Calculated properties

KZn4P3 (No. 166)
functional: PBEsol
conventional cell volume (hexagonal axes, Z = 3): 466.3 Å³
volume per atom: 19.43 Å³

W2MoO9 (No. 65)
functional: PET-OMAD-S (machine-learned potential)
conventional cell volume: 360.2 Å³
number of atoms in the cell: 24

In3Al2AsSb4 (No. 160)
functional: r2SCAN
conventional cell volume (hexagonal axes, 30 atoms): 943.3 Å³

WBi3 (No. 166)
functional: r2SCAN+rVV10
conventional cell volume (hexagonal axes, 24 atoms): 677.8 Å³

aluminum orthoniobate (AlNbO4) (No. 109)
functional: PBEsol
conventional cell volume: 247.1 Å³
number of atoms in the cell: 24

LaPd3B (Pm-3m)
functional: PBEsol
conventional cell volume: 82.17 Å³
number of formula units Z: 1

Mg5Cd3S8 (P-4)
functional: SevenNet-0 (machine-learned potential)
conventional cell volume: 387.4 Å³
number of atoms in the cell: 16

aluminium nitride (AlN)
functional: LDA
conventional cell volume (4 atoms): 40.58 Å³

LiAg3Cu2P2S8 (No. 5)
functional: HSE06
conventional cell volume: 634.2 Å³
number of formula units Z: 2

HfZrCN (R3m)
functional: r2SCAN
conventional cell volume (hexagonal axes): 147.8 Å³
number of formula units Z: 3

Cu3ZnV4O14 (No. 1)
functional: r2SCAN+U
conventional cell volume: 293.3 Å³
number of atoms in the cell: 22

KLiTe (No. 129)
functional: r2SCAN+rVV10
conventional cell volume (6 atoms): 176.5 Å³